DFT results

Q: What does r²SCAN give for Co2PaGe2 in I4/mmm?
A: The mass per unit volume is 10.37 g/cm³, the atomization energy per atom is 5.20 eV per atom and the density of states at the Fermi level is 0.428 per eV per atom.

Task: estimate the r2SCAN+U result for Hg2SiO4 in I41/a.
Answer: mass per unit volume 6.60 g/cm³ and decomposition energy ΔE_d (compound minus competing phases) 55 meV per atom